PdNb₂S₄Se₂ in #12 by vdW-DF3-opt2 => unit cell volume (Z = 2) 359.7 Å³
ZnSiF6 in R-3 by r2SCAN+rVV10 => unit cell volume (hexagonal axes, 24 atoms) 255.1 Å³
NaI in #225 by DFT (PBE) => unit cell volume 278.8 Å³, number of formula units Z 4, volume per atom 34.85 Å³
ScTe₂ in #164 by r2SCAN+rVV10 => unit cell volume 90.63 Å³, number of formula units Z 1, volume per atom 30.21 Å³